Calculated properties

- MgMnPt₄Au₂N₂ [I4/mmm], on the lattice of MgMnNi4Au2N2: PBEsol frequency of the lowest Γ-point optical mode (negative values denote imaginary frequencies) -93.58 1/cm
- NbVP [Pnma]: r²SCAN C$_{11}$ 367 GPa, C$_{12}$ 194 GPa, C$_{13}$ 135 GPa, C$_{22}$ 329 GPa, C$_{23}$ 145 GPa, C$_{33}$ 397 GPa
- K$_{4}$AmO$_{4}$ [C2/m]: r²SCAN average electron effective mass 1.50 mₑ
- NaTl$_{2}$GaF$_{6}$ [P$\bar{3}$m1]: HSE06+BSE lowest direct exciton binding energy 1.208 eV, spectral position of the lowest-energy bright exciton 4.912 eV, n(589 nm) with excitonic effects 1.798
- In$_{3}$Ga$_{3}$Sb$_{2}$P$_{4}$ [Cm], +0.8% (001) biaxial strain: r²SCAN cell volume per atom 25.8 Å³/atom
- C$_{4}$Br$_{2}$F$_{6}$Te [C2/c], under 6 GPa pressure: r²SCAN+rVV10 directionally averaged hole effective mass (harmonic mean) 1.467 mₑ
- Ba$_{2}$InMoO$_{6}$ [R$\bar{3}$m]: r²SCAN+U pressure coefficient of the band gap dE_g/dP -8.6 meV/GPa, theoretical band-gap deformation potential dE_g/d ln V 1.04 eV, theoretical volume deformation potential of the minimum direct band gap 1.04 eV, volume dependence of the magnetic moment, ∂ln m/∂ln V 0.18, bulk modulus −V(∂P/∂V) 122 GPa
- Rb2NpCl8 [P-1]: r²SCAN+rVV10 splitting between the top valence band and the next same-spin band 0.04 eV, absolute VBM↑–VBM↓ separation 0.97 eV
- BiMnO(PO$_{4}$) [P2$_{1}$/c]: r²SCAN+U shifted to the HSE06 gap refractive index n for 589 nm light polarised at 44° to the c axis 1.92, b-axis refractive index at 589 nm 1.95, refractive index for 589 nm light polarised at an angle of 21° to the a-axis 1.96
- pyrite-type RuS2 [Pa-3]: rev-vdW-DF2 heat of formation -0.66 eV per atom [observed: formation enthalpy -197 kJ/mol (single crystal)]
- double perovskite LiLa$_{2}$SbO$_{6}$: derived from HSE06, and from the study of self-trapping (r²SCAN, with the carrier's self-interaction removed) theoretical band-gap energy reduced by the depth of the small hole polaron level 4.05 eV
- TlAsBr$_{3}$ [C2/m]: r²SCAN with spin–orbit coupling energy separation of the spin-split valence bands 0.00 meV, linear-in-k valence-band spin-splitting parameter 0.00 eV Å, spin splitting Δ$_{CB}$ 0.00 meV, conduction band spin splitting parameter α$_{c}$ 0.00 eV Å
- BaLaCu4 [P6/mmm]: SG4 frequency of the lowest Γ-point optical mode (negative values denote imaginary frequencies) 57.15 1/cm
- ThRu$_{4}$B$_{4}$ [I4$_{1}$/acd]: r²SCAN average Bader volume per Th atom 18.2 Å3, average Bader volume per Ru atom 14.4 Å3, average Bader volume per B atom 7.9 Å3
- ordered Mg$_{0.75}$Cd$_{0.125}$Zn$_{0.125}$O [P4/mmm], hole carriers: HSE06 with spin–orbit coupling thermopower at 900 K for a doping level of 1e+18 cm⁻³ 605 μV K⁻¹, thermopower at 900 K for a doping level of 1e+19 cm⁻³ 407 μV K⁻¹, thermopower at 900 K for a doping level of 1e+20 cm⁻³ 209 μV K⁻¹, thermopower at 900 K for a doping level of 1e+21 cm⁻³ 40 μV K⁻¹
- Ba$_{2}$CoB$_{2}$O$_{6}$ [R$\bar{3}$m], +3.6% (0001) biaxial strain: r²SCAN cell parameter a 5.559 Å, lattice parameter c 15.97 Å, ρ 5.261 g/cm3, mean distance to the closest neighbouring atom 1.731 Å, shortest B nearest-neighbour distance 1.399 Å, maximum first-shell B–neighbour separation r$_{max}$ 1.399 Å